First-principles data

compound & space group & case & functional & result \\
\hline
SnKP & #166 & - & r2SCAN+rVV10 & net moment 0.00 μB per atom \\
SrIn3Ge & I4mm & compare: mixture & LDA & volume in LDA 26.05 Å³ per atom; formation energy in LDA -0.295 eV per atom \\
ZnTl$_2$Se$_4$ & #82 & - & r2SCAN & energy of formation -0.42 eV per atom \\
Fe$_3$Li$_5$Si$_2$O$_{10}$ & #2 & - & r2SCAN+U & density 4.03 g/cm³ \\